Calculated properties

BaPaZnP3 (P21/m) | r²SCAN+rVV10 | computed band gap: 1.01 eV
ZnMg4Ba5 (#123) | DFT (r2SCAN) | computed band gap: 0.00 eV